Calculated properties

| formula | symmetry | case | theory | remark | result |
|---|---|---|---|---|---|
| tetragonal ordered Cd₀.₅Zn₀.₅Se | I4̄2d | mobile holes (h⁺) | HSE06+SOC | - | peak τ-scaled power factor σS²/τ at 600 K under the constraint abs(S) ≥ 100 μV K⁻¹ 23 ×10¹⁰ W/(m K² s) |
| Cu2HgSnSe2S2 | Fmm2 | holes | r2SCAN+SOC | The undoped crystal's own electrons and holes change the coefficient by 10 μV/K or more up to 10¹⁹ per cm³ at 300 K, up to 10²⁰ at 600 K and up to 10²⁰ at 900 K, and the second set's often at heavier doping and lower temperature too. Those values, of which some even have their sign reversed, hang on the gap, and on giving electrons and holes the same relaxation time. r2SCAN usually makes a gap too narrow. HSE06 gives these bands a gap of 0.54 eV | peak τ-scaled power factor σS²/τ at 300 K 13 ×10¹⁰ W/(m K² s); peak τ-scaled power factor σS²/τ at 600 K 38 ×10¹⁰ W/(m K² s); peak τ-scaled power factor σS²/τ at 900 K 61 ×10¹⁰ W/(m K² s) |
| In3GaP4 | P-43m | holes | r2SCAN+SOC | - | peak τ-scaled power factor σS²/τ at 300 K 15 ×10¹⁰ W/(m K² s); peak τ-scaled power factor σS²/τ at 600 K 43 ×10¹⁰ W/(m K² s); peak τ-scaled power factor σS²/τ at 900 K 78 ×10¹⁰ W/(m K² s) |
| monoclinic RbSbO₂ | C2/c | conduction electrons | r2SCAN+SOC | - | peak τ-scaled power factor σS²/τ at 300 K 4.6 ×10¹⁰ W/(m K² s); peak τ-scaled power factor σS²/τ at 600 K 12 ×10¹⁰ W/(m K² s); peak τ-scaled power factor σS²/τ at 900 K 22 ×10¹⁰ W/(m K² s) |
| monoclinic AgScV₂O₇ | C2 | conduction electrons | r2SCAN+SOC | - | peak τ-scaled power factor σS²/τ at 300 K 13 ×10¹⁰ W/(m K² s); peak τ-scaled power factor σS²/τ at 600 K 23 ×10¹⁰ W/(m K² s); peak τ-scaled power factor σS²/τ at 900 K 24 ×10¹⁰ W/(m K² s) |
| monoclinic SrGe₃S₄ | Pm | conduction electrons | r2SCAN+SOC | The undoped crystal's own electrons and holes change the coefficient by 10 μV/K or more up to 10¹⁸ per cm³ at 900 K, and the second set's often at heavier doping and lower temperature too. Those values hang on the gap, and on giving electrons and holes the same relaxation time. r2SCAN usually makes a gap too narrow. HSE06 gives these bands a gap of 1.19 eV | peak τ-scaled power factor σS²/τ at 300 K 5.0 ×10¹⁰ W/(m K² s); peak τ-scaled power factor σS²/τ at 600 K 9.8 ×10¹⁰ W/(m K² s); peak τ-scaled power factor σS²/τ at 900 K 14 ×10¹⁰ W/(m K² s) |
| orthorhombic bismuth scandate | Pnma | mobile holes (h⁺) | HSE06+SOC | - | peak τ-scaled power factor σS²/τ at 300 K 24 ×10¹⁰ W/(m K² s); peak τ-scaled power factor σS²/τ at 600 K 42 ×10¹⁰ W/(m K² s); peak τ-scaled power factor σS²/τ at 900 K 48 ×10¹⁰ W/(m K² s) |
| monoclinic indium disilicate | C2/m | conduction electrons | r2SCAN+SOC | - | peak τ-scaled power factor σS²/τ at 300 K 2.6 ×10¹⁰ W/(m K² s); peak τ-scaled power factor σS²/τ at 600 K 7.1 ×10¹⁰ W/(m K² s); peak τ-scaled power factor σS²/τ at 900 K 13 ×10¹⁰ W/(m K² s) |
| hexagonal SrGaSn | P6₃/mmc | conduction electrons | HSE06+SOC | - | peak τ-scaled power factor σS²/τ at 300 K 2.1 ×10¹⁰ W/(m K² s); peak τ-scaled power factor σS²/τ at 600 K 7.7 ×10¹⁰ W/(m K² s); peak τ-scaled power factor σS²/τ at 900 K 15 ×10¹⁰ W/(m K² s) |
| orthorhombic bismuth metasilicate | Cmc2₁ | conduction electrons | HSE06+SOC | - | peak τ-scaled power factor σS²/τ at 300 K 5.3 ×10¹⁰ W/(m K² s); peak τ-scaled power factor σS²/τ at 600 K 13 ×10¹⁰ W/(m K² s); peak τ-scaled power factor σS²/τ at 900 K 19 ×10¹⁰ W/(m K² s) |
| Ca2BiIrO8 | Cmmm | electrons | r2SCAN+SOC | The undoped crystal's own electrons and holes change the coefficient by 10 μV/K or more up to 10¹⁸ per cm³ at 300 K, up to 10²⁰ at 600 K and up to 10²¹ at 900 K, and the second set's often at heavier doping and lower temperature too. Those values, of which some even have their sign reversed, hang on the gap, and on giving electrons and holes the same relaxation time. r2SCAN usually makes a gap too narrow. HSE06 gives these bands a gap of 1.25 eV | peak τ-scaled power factor σS²/τ at 300 K 14 ×10¹⁰ W/(m K² s); peak τ-scaled power factor σS²/τ at 600 K 12 ×10¹⁰ W/(m K² s); peak τ-scaled power factor σS²/τ at 900 K 7.6 ×10¹⁰ W/(m K² s) |
| LiNbO3-type magnesium metastannate | - | mobile holes (h⁺) | r2SCAN+SOC | - | peak τ-scaled power factor σS²/τ at 300 K 28 ×10¹⁰ W/(m K² s); peak τ-scaled power factor σS²/τ at 600 K 41 ×10¹⁰ W/(m K² s); peak τ-scaled power factor σS²/τ at 900 K 42 ×10¹⁰ W/(m K² s) |
| Na3AlH6 | P21/c | holes | HSE06+SOC | - | peak τ-scaled power factor σS²/τ at 300 K 6.9 ×10¹⁰ W/(m K² s); peak τ-scaled power factor σS²/τ at 600 K 17 ×10¹⁰ W/(m K² s); peak τ-scaled power factor σS²/τ at 900 K 24 ×10¹⁰ W/(m K² s) |
| trigonal selenium | P3₁21 | conduction electrons | HSE06+SOC | - | peak τ-scaled power factor σS²/τ at 300 K under the constraint abs(S) ≥ 100 μV K⁻¹ 4.2 ×10¹⁰ W/(m K² s); peak τ-scaled power factor σS²/τ at 600 K under the constraint abs(S) ≥ 100 μV K⁻¹ 24 ×10¹⁰ W/(m K² s) |
| monoclinic BaTi(AsO₄)₂ | C2/m | mobile holes (h⁺) | r2SCAN+SOC | - | peak τ-scaled power factor σS²/τ at 300 K 17 ×10¹⁰ W/(m K² s); peak τ-scaled power factor σS²/τ at 600 K 30 ×10¹⁰ W/(m K² s); peak τ-scaled power factor σS²/τ at 900 K 36 ×10¹⁰ W/(m K² s) |
| NASICON-type silver zirconium phosphate | - | mobile holes (h⁺) | HSE06+SOC | - | peak τ-scaled power factor σS²/τ at 300 K 10 ×10¹⁰ W/(m K² s); peak τ-scaled power factor σS²/τ at 600 K 14 ×10¹⁰ W/(m K² s); peak τ-scaled power factor σS²/τ at 900 K 13 ×10¹⁰ W/(m K² s) |
| rhombohedral tin sesquioxide | R3̄ | conduction electrons | HSE06+SOC | - | peak τ-scaled power factor σS²/τ at 300 K 36 ×10¹⁰ W/(m K² s); peak τ-scaled power factor σS²/τ at 600 K 67 ×10¹⁰ W/(m K² s); peak τ-scaled power factor σS²/τ at 900 K 85 ×10¹⁰ W/(m K² s) |
| monoclinic BiRuTe | P2₁/c | mobile holes (h⁺) | r2SCAN+SOC | The undoped crystal's own electrons and holes change the coefficient by 10 μV/K or more up to 10¹⁹ per cm³ at 600 K and up to 10²⁰ at 900 K, and the second set's often at heavier doping and lower temperature too. Those values, of which some even have their sign reversed, hang on the gap, and on giving electrons and holes the same relaxation time. r2SCAN usually makes a gap too narrow. HSE06 gives these bands a gap of 0.76 eV | peak τ-scaled power factor σS²/τ at 300 K 9.9 ×10¹⁰ W/(m K² s); peak τ-scaled power factor σS²/τ at 600 K 26 ×10¹⁰ W/(m K² s); peak τ-scaled power factor σS²/τ at 900 K 35 ×10¹⁰ W/(m K² s) |
| rhombohedral germanium monotelluride | - | conduction electrons | r2SCAN+SOC | The undoped crystal's own electrons and holes change the coefficient by 10 μV/K or more up to 10¹⁸ per cm³ at 600 K and up to 10¹⁹ at 900 K, and the second set's often at heavier doping and lower temperature too. Those values hang on the gap, and on giving electrons and holes the same relaxation time. r2SCAN usually makes a gap too narrow. HSE06 gives these bands a gap of 0.61 eV | peak τ-scaled power factor σS²/τ at 300 K under the constraint abs(S) ≥ 100 μV K⁻¹ 13 ×10¹⁰ W/(m K² s) |
| rhombohedral CaSc₂TiO₆ | R3 | mobile holes (h⁺) | r2SCAN+SOC | - | peak τ-scaled power factor σS²/τ at 300 K 22 ×10¹⁰ W/(m K² s); peak τ-scaled power factor σS²/τ at 600 K 28 ×10¹⁰ W/(m K² s); peak τ-scaled power factor σS²/τ at 900 K 28 ×10¹⁰ W/(m K² s) |
| rhombohedral CoAuSe₂ | R3̄m | mobile holes (h⁺) | r2SCAN+SOC | The undoped crystal's own electrons and holes change the coefficient by 10 μV/K or more up to 10²⁰ per cm³ at 300 K, up to 10²⁰ at 600 K and up to 10²¹ at 900 K, and the second set's often at heavier doping and lower temperature too. Those values, of which some even have their sign reversed, hang on the overlap, and on giving electrons and holes the same relaxation time. r2SCAN can close a real gap. HSE06 gives these bands a gap of 0.36 eV | peak τ-scaled power factor σS²/τ at 300 K 3.0 ×10¹⁰ W/(m K² s); peak τ-scaled power factor σS²/τ at 600 K 9.5 ×10¹⁰ W/(m K² s); peak τ-scaled power factor σS²/τ at 900 K 13 ×10¹⁰ W/(m K² s) |
| orthorhombic SrMgO₂ | Pnma | conduction electrons | HSE06+SOC | - | peak τ-scaled power factor σS²/τ at 300 K 2.5 ×10¹⁰ W/(m K² s); peak τ-scaled power factor σS²/τ at 600 K 7.0 ×10¹⁰ W/(m K² s); peak τ-scaled power factor σS²/τ at 900 K 13 ×10¹⁰ W/(m K² s) |
| Cs₃HSe₂O₈ phase III | - | mobile holes (h⁺) | r2SCAN+SOC | The holes are so heavy that they may hop rather than move in bands, which the calculation assumes | peak τ-scaled power factor σS²/τ at 300 K 7.5 ×10¹⁰ W/(m K² s); peak τ-scaled power factor σS²/τ at 600 K 7.3 ×10¹⁰ W/(m K² s); peak τ-scaled power factor σS²/τ at 900 K 6.5 ×10¹⁰ W/(m K² s) |
| SmTiO3Cl | C2/m | electrons | r2SCAN+SOC | The electrons are so heavy that they may hop rather than move in bands, which the calculation assumes | peak τ-scaled power factor σS²/τ at 300 K 8.2 ×10¹⁰ W/(m K² s); peak τ-scaled power factor σS²/τ at 600 K 13 ×10¹⁰ W/(m K² s); peak τ-scaled power factor σS²/τ at 900 K 15 ×10¹⁰ W/(m K² s) |
| monoclinic IrSbS₄ | C2/m | conduction electrons | HSE06+SOC | - | peak τ-scaled power factor σS²/τ at 300 K 19 ×10¹⁰ W/(m K² s); peak τ-scaled power factor σS²/τ at 600 K 41 ×10¹⁰ W/(m K² s); peak τ-scaled power factor σS²/τ at 900 K 54 ×10¹⁰ W/(m K² s) |
| orthorhombic ZnInAlF₆ | Imma | conduction electrons | r2SCAN+SOC | - | peak τ-scaled power factor σS²/τ at 300 K 10 ×10¹⁰ W/(m K² s); peak τ-scaled power factor σS²/τ at 600 K 22 ×10¹⁰ W/(m K² s); peak τ-scaled power factor σS²/τ at 900 K 25 ×10¹⁰ W/(m K² s) |
| tetragonal In₂GeSe | I4̄2d | mobile holes (h⁺) | r2SCAN+SOC | The undoped crystal's own electrons and holes change the coefficient by 10 μV/K or more up to 10¹⁸ per cm³ at 300 K, up to 10¹⁹ at 600 K and up to 10²⁰ at 900 K, and the second set's often at heavier doping and lower temperature too. Those values, of which some even have their sign reversed, hang on the gap, and on giving electrons and holes the same relaxation time. r2SCAN usually makes a gap too narrow. HSE06 gives these bands a gap of 0.43 eV | peak τ-scaled power factor σS²/τ at 300 K 16 ×10¹⁰ W/(m K² s); peak τ-scaled power factor σS²/τ at 600 K 43 ×10¹⁰ W/(m K² s); peak τ-scaled power factor σS²/τ at 900 K 64 ×10¹⁰ W/(m K² s) |
| Al3BN4 | Cm | holes | r2SCAN+SOC | - | peak τ-scaled power factor σS²/τ at 300 K under the constraint abs(S) ≥ 100 μV K⁻¹ 12 ×10¹⁰ W/(m K² s) |
| tetragonal TlSb₄F₁₃ | I4̄ | conduction electrons | r2SCAN+SOC | - | peak τ-scaled power factor σS²/τ at 300 K 6.3 ×10¹⁰ W/(m K² s); peak τ-scaled power factor σS²/τ at 600 K 14 ×10¹⁰ W/(m K² s); peak τ-scaled power factor σS²/τ at 900 K 18 ×10¹⁰ W/(m K² s) |
| tetragonal strontium magnesium molybdate | - | conduction electrons | HSE06+SOC | - | peak τ-scaled power factor σS²/τ at 300 K 19 ×10¹⁰ W/(m K² s); peak τ-scaled power factor σS²/τ at 600 K 47 ×10¹⁰ W/(m K² s); peak τ-scaled power factor σS²/τ at 900 K 62 ×10¹⁰ W/(m K² s) |
| cubic ordered ZnTe₀.₇₅Se₀.₂₅ | P4̄3m | mobile holes (h⁺) | HSE06+SOC | - | peak τ-scaled power factor σS²/τ at 300 K 5.8 ×10¹⁰ W/(m K² s); peak τ-scaled power factor σS²/τ at 600 K 17 ×10¹⁰ W/(m K² s); peak τ-scaled power factor σS²/τ at 900 K 33 ×10¹⁰ W/(m K² s) |
| rhombohedral zinc(II) selenide | R3m | mobile holes (h⁺) | HSE06+SOC | - | peak τ-scaled power factor σS²/τ at 300 K 5.5 ×10¹⁰ W/(m K² s); peak τ-scaled power factor σS²/τ at 600 K 14 ×10¹⁰ W/(m K² s) |